r2SCAN+rVV10 run on RbSbTeSe in R3m, #160 finished: net moment = 0.00 μB per formula unit
r2SCAN run on Ti3Sn in Pm-3m, #221 finished: magnetic moment = 3.99 μB per formula unit
r2SCAN+U run on NaVO2 in C2/m, #12 finished: net magnetic moment per formula unit = 0.00 μB
r2SCAN run on La2MnSi2H2 in Cmcm, #63 finished: net moment = 0.00 μB/formula unit
r2SCAN run on Ta2MnPt9 in P4/mmm, #123 finished: net magnetic moment = 0.00 μB per formula unit
optB86b-vdW run on Ca2BrF2 in P4mm finished: total spin moment = 0.00 μB per formula unit
PBEsol run on KLaFeTaO6 in F-43m (remark: another spin order may be lower) finished: magnetic moment = 4.82 μB/formula unit
r2SCAN+rVV10 run on SmBe2ScS5 in Pnma, #62 (remark: 4f moments left out) finished: magnetic moment = 0.00 μB/formula unit
r2SCAN+rVV10 run on Tl2AcPuS4 in P2/m, #10 finished: magnetic moment per formula unit = 5.00 μB
HSE06 run on SrLaInO4 in Pca21 finished: net moment per formula unit = 0.00 μB
PBE run on USeS in Pnma, #62 finished: magnetic moment per formula unit = 2.00 μB
r2SCAN run on CaLaMg2Au3Te2 in P4/nmm, #129 finished: total magnetic moment = 0.00 μB per formula unit